DFT-HSE06 run on Hf3Al2B4 (#155) finished: volume = 12.4 Å³ per atom
r2SCAN+U run on nickel tellurite (#62) finished: volume = 11.7 Å³ per atom